DFT results

FeRuTe4 (No. 14) / DFT (r2SCAN) / unit cell volume (12 atoms): 257.6 Å³ / volume per atom: 21.47 Å³
HfZrO4 (Pmmn) / r2SCAN+D3(BJ)-ATM / unit cell volume: 133.5 Å³ / number of atoms in the cell: 12
Li2GeO3 (No. 12) / PBE0 / unit cell volume (Z = 4): 200.4 Å³ / volume per atom: 8.350 Å³
Ni4AlAs3 (No. 187) / DFT (r2SCAN) / unit cell volume (Z = 1): 111.4 Å³ / volume per atom: 13.92 Å³